Crystal  Space group  System  Functional  Remark  Result  experiment
In4BiTe2  I41/amd  (211) surface  r2SCAN+rVV10  -  surface energy 0.36 J/m²  -
hexagonal Yb2Sn intermetallic  P63/mmc  (10-10)-oriented surface, YbSn termination above 2 Yb  r2SCAN  -  work function 3.60 eV  -
BaLa5Cr5TiO18  P3  -  r2SCAN+U  -  mean Bader basin volume (Ba) 19.6 Å³; mean Bader basin volume (La) 17.4 Å³; mean Bader basin volume (Cr) 7.4 Å³; mean Bader basin volume (Ti) 6.7 Å³; mean Bader basin volume (O) 11.5 Å³  -
diamond-cubic Ge  Fd-3m  -  PBE  -  isotropic shear modulus 45.4 GPa; isotropic Young's modulus 109 GPa; isotropic Poisson's ratio 0.194; elastic constant C11 104 GPa; elastic constant C12 36.7 GPa; elastic constant C13 36.7 GPa  shear modulus = 53.82 GPa (cubic, 298 K), Young's modulus = 138 GPa, Poisson's ratio = 0.278 (diamond cubic, 125 to 375 K), C11 = 124 GPa (diamond, 298 K, ultrasound), C12 = 48 GPa (diamond)
Pmc21 ScAlN2(110) grown on Pm-3m nickel monoaluminide (110)  -  -  r2SCAN+rVV10  an idealized interface; this method failed its lab check  inverse interface capacitance with relaxed ions -0.2 m²/F; added equivalent oxide thickness with relaxed ions -0.1 Å  -
half-Heusler LiZnAs  F-43m  valence-band holes  r2SCAN + SOC  -  Seebeck coefficient at 900 K (doping 1e+18 per cm³) 627 μV/K; Seebeck coefficient at 900 K (doping 1e+19 per cm³) 432 μV/K; Seebeck coefficient at 900 K (doping 1e+20 per cm³) 246 μV/K; Seebeck coefficient at 900 K (doping 1e+21 per cm³) 104 μV/K  -
orthorhombic YMgInGa intermetallic  Pmmm  -  r2SCAN  metallic, and in good metals electrons carry most of the heat  bulk over shear modulus 1.29; longitudinal sound speed 4.76 km/s; transverse sound speed 2.94 km/s; mean sound speed 3.24 km/s; Debye temperature 344 K; minimum lattice thermal conductivity 0.75 W/(m K)  -
rhombohedral gallium aluminum arsenide (Ga2Al5As7)  R3m  neutral arsenic vacancy (VAs) (site 2 of 7), supercell size: 42 atoms, reference: pure elements  TPSS  doubtful: it includes the strain energy of another functional's geometry  formation energy 3.10 eV  -
rhombohedral Ba6Pd2AgAu intermetallic  R3  -  r2SCAN  -  states at the Fermi level per eV per atom of its element (Ba 5d) 0.53; states at the Fermi level per eV per atom of its element (Pd 4d) 0.044; states at the Fermi level per eV per atom of its element (Ag 4d) 0.011; states at the Fermi level per eV per atom of its element (Au 5d) 0.015  -
hexagonal Co3Ga intermetallic  P63/mmc  -  r2SCAN + SOC  -  magnetic anisotropy constant 2.58 MJ/m³; magnetic anisotropy energy 0.24 meV per magnetic atom; magnetic anisotropy field 5.2 T; magnetic hardness parameter 1.44; bound on the energy product 311 kJ/m³; spin magnetisation 1.25 T  -
orthorhombic LuHfZr2 intermetallic  Cmmm  -  PET-MAD-S 1.6 (machine-learned potential)  without LO-TO splitting  highest zone-center phonon 140 cm⁻¹  -
orthorhombic SrNiGa2 intermetallic  Cmcm  -  r2SCAN  -  interband ε2 (3 eV) 11; interband ε2 (5 eV) 6.0  -